PBEsol+DMFT gives RuRhAl in Cmcm a Sommerfeld constant of 9.300 mJ/(mol K²). r2SCAN gives orthorhombic Hf₂ZrNiCu₂Ga₃ in Amm2, #38 a distance to the convex hull of 11 meV/atom, an atomisation energy per atom of 4.92 eV/atom, a density of states at the Fermi level of 0.34 per eV per atom, a bare electronic specific heat coefficient γ of 7.20 mJ/(mol K²), a mass density of 9.92 g/cm3 and a ΔHf (incl. SOC) of -0.541 eV/atom. r2SCAN gives tetragonal VFeNiGa in I-4m2, #119 a distance to the convex hull of 38 meV/atom, an atomisation energy per atom of 4.45 eV/atom, a density of states at the Fermi level of 0.64 per eV per atom, a bare electronic specific heat coefficient γ of 6.04 mJ/(mol K²) and a mass density of 8.13 g/cm3. PBEsol+DMFT predicts that Zr2NbCo2 in Immm has a Sommerfeld constant of 10.785 mJ/(mol K²).